Computed values

Within PBE, LaCo4Ni6Ge2 [P4/nmm, No. 129] is found to have a volume of the conventional unit cell (26 atoms) of 338.3 Å³ and a volume per atom of 13.01 Å³.
Within PBEsol, Hg3Cu [Pm-3m, No. 221] is found to have a unit cell volume (4 atoms) of 76.03 Å³.
NiAuTe [F-43m] was studied in PBEsol, where its volume of the conventional unit cell equals 221.9 Å³ and its number of atoms in the cell equals 12.
InAl2As3 [I-4m2, No. 119] was studied in PBE+D3(BJ), where its unit-cell volume (Z = 2) equals 294.4 Å³.